Simulation summary

Calculations on B on Ga's site next to Sn on Ga's site in wurtzite GaN (P63mc) with HSE06 (remark: shallow levels aren't counted) yield an only thermodynamically stable charge state of 1 e.
With HSE06, we obtain for Mg at the Ga position paired with N at the As position (Mg(Ga)–N(As)) in zinc-blende gallium monoarsenide (F-43m, #216) (remark: shallow levels aren't counted) an only thermodynamically stable charge state of -1 e.